When Br<sub>8</sub>Cu<sub>2</sub>Pu (space group C2/m, No. 12) is calculated with r²SCAN+U+rVV10, the unit cell volume is 687.3 Å³ and the number of formula units Z is 2. We ran DFT (r2SCAN) on Be<sub>3</sub>CuFe<sub>2</sub> (space group C2/m, No. 12) and found that its unit cell volume is 115.3 Å³, its number of atoms in the cell is 12 and its volume per atom is 9.610 Å³. When AgCu<sub>2</sub>Mg (space group I-4m2, No. 119) is calculated with MACE-MPA-0 (machine-learned potential), the unit cell volume is 120.1 Å³ and the number of formula units Z is 2. When Pd<sub>2</sub>Pt<sub>3</sub> (space group C2/m, No. 12) is calculated with DFT (PBEsol), the unit cell volume (10 atoms) is 147.8 Å³ and the volume per atom is 14.78 Å³. We ran DFT (r2SCAN) on CaMg2Ga2N4 (space group Cm) and found that its unit cell volume is 224.6 Å³ and its number of formula units Z is 2. When NaScCdF6 (space group P3) is calculated with SevenNet-l3i5 (machine-learned potential), the unit cell volume is 104.0 Å³ and the number of atoms in the cell is 9. We ran r²SCAN+rVV10 on anti-ThCr2Si2-type BiLa<sub>2</sub>O<sub>2</sub> and found that its unit cell volume is 233.1 Å³ and its number of atoms in the cell is 10. When AgBiSb<sub>2</sub>Te<sub>4</sub> (space group Cmmm, No. 65) is calculated with DFT (r2SCAN), the unit cell volume (16 atoms) is 485.3 Å³. When Ni<sub>5</sub>Pd<sub>4</sub> (space group I4/mmm, No. 139) is calculated with PET-OMat-S (machine-learned potential), the unit cell volume is 232.4 Å³, the number of atoms in the cell is 18 and the volume per atom is 12.91 Å³. When Cs4SnSiP4 (space group C2) is calculated with r²SCAN+rVV10, the unit cell volume is 683.4 Å³, the number of formula units Z is 2 and the volume per atom is 34.17 Å³. We ran r²SCAN+SOC on La3YS4 (space group Cmmm) and found that its unit cell volume is 390.4 Å³, its number of atoms in the cell is 16 and its volume per atom is 24.40 Å³. We ran DFT (LDA) on Ir<sub>6</sub>TaW (space group P4/mmm, No. 123) and found that its unit cell volume (Z = 1) is 114.1 Å³ and its volume per atom is 14.26 Å³. When Ca<sub>2</sub>PbS<sub>3</sub> (space group P-3m1, No. 164) is calculated with DFT (r2SCAN), the unit cell volume (Z = 1) is 146.2 Å³. When In<sub>2</sub>KTe<sub>4</sub>Tl (space group I422, No. 97) is calculated with r²SCAN+rVV10, the unit cell volume is 529.6 Å³ and the number of atoms in the cell is 16. When GeS<sub>2</sub> (space group I2<sub>1</sub>2<sub>1</sub>2<sub>1</sub>, No. 24) is calculated with r²SCAN+rVV10, the unit cell volume (36 atoms) is 810.4 Å³. We ran MACE-MPA-0 (machine-learned potential) on Ta2TiW3 (space group Cmmm) and found that its unit cell volume is 200.6 Å³ and its number of formula units Z is 2. When F<sub>2</sub>SZr (space group P4/mmm, No. 123) is calculated with WC, the unit cell volume is 83.55 Å³, the number of formula units Z is 1 and the volume per atom is 20.89 Å³. When L12 YPd3 (space group Pm-3m) is calculated with PBE0, the unit cell volume is 68.80 Å³ and the number of formula units Z is 1. When CuHf<sub>2</sub>LaO<sub>6</sub> (space group P4/mmm, No. 123) is calculated with DFT (PBEsol), the unit cell volume is 131.4 Å³, the number of atoms in the cell is 10 and the volume per atom is 13.14 Å³. We ran DFT (PBEsol) on CGeSi<sub>2</sub> (space group I-42d, No. 122) and found that its unit cell volume is 236.8 Å³ and its number of formula units Z is 4. We ran DFT (r2SCAN) on BaAg2GeSe4 (space group I-42m) and found that its unit cell volume is 430.3 Å³ and its number of formula units Z is 2. We ran DFT (r2SCAN) on TmNi4Au (space group F-43m) and found that its unit cell volume is 323.8 Å³ and its number of formula units Z is 4. We ran DFT (PBEsol) on KNbS<sub>3</sub> (space group Amm2, No. 38) and found that its unit cell volume (Z = 2) is 229.0 Å³ and its volume per atom is 22.90 Å³. When CHf<sub>2</sub>In (space group R3m, No. 160) is calculated with DFT (r2SCAN), the unit cell volume (hexagonal axes, 12 atoms) is 211.4 Å³ and the volume per atom is 17.61 Å³. When InGeTe3 (space group R-3) is calculated with r²SCAN+rVV10, the unit cell volume (hexagonal axes, Z = 6) is 954.3 Å³ and the volume per atom is 31.81 Å³. When GaGeRe (space group I4mm, No. 107) is calculated with DFT (r2SCAN), the unit cell volume is 86.46 Å³ and the number of atoms in the cell is 6. When As<sub>2</sub>Ga<sub>3</sub>Sb (space group I-4m2, No. 119) is calculated with DFT (PBEsol), the unit cell volume (12 atoms) is 295.1 Å³. When Ge<sub>4</sub>MnNi<sub>3</sub>Y<sub>2</sub> (space group P-4m2, No. 115) is calculated with DFT (PBEsol), the unit cell volume (10 atoms) is 157.0 Å³ and the volume per atom is 15.70 Å³. When GeMnSc (space group P4/nmm, No. 129) is calculated with DFT (r2SCAN), the unit cell volume is 107.1 Å³ and the number of formula units Z is 2. When Al<sub>2</sub>AsInP<sub>2</sub> (space group Cm, No. 8) is calculated with DFT (r2SCAN), the unit cell volume is 274.1 Å³, the number of atoms in the cell is 12 and the volume per atom is 22.85 Å³. We ran MACE-MPA-0 (machine-learned potential) on MnRuSn4 (space group I422) and found that its unit cell volume (Z = 2) is 240.8 Å³. We ran DFT (PBE) on GaLi<sub>2</sub>Pd (space group F-43m, No. 216) and found that its unit cell volume (Z = 4) is 229.9 Å³.